Calculated properties

## tetragonal magnesium mercury beryllium fluoride Mg3Hg2Be5F20 (I41/a, tetragonal)
r2SCAN results
elastic shear modulus: 28 GPa
elastic modulus (E): 76 GPa

## tetragonal hafnium silicate (I41/amd, tetragonal), -0.5% equibiaxial strain in (001)
HSE06 results
theoretical minimum direct band gap: 7.711 eV
strain energy per atom: 0.845 meV atom⁻¹
average of the two in-plane principal stresses (tension taken as positive): -2.196 GPa

## cubic gold copper antimonide AuCuSb (F-43m, cubic)
r2SCAN results
softest optical mode frequency at q = 0 (negative if unstable): 87.10 cm^-1

## tetragonal calcium indium oxide Ca3In2O6 (I4/mmm, tetragonal)
HSE06 results
theoretical minimum direct band gap: 3.482 eV
hole eff. mass (directional harmonic avg.): 0.843 mₑ